Computed values

crystal & space group & theory & conduction spin splitting [meV] \\
\hline
hexagonal W$_3$MoTe$_6$Se$_2$ & P-6m2, #187 & r2SCAN + SOC & 17 \\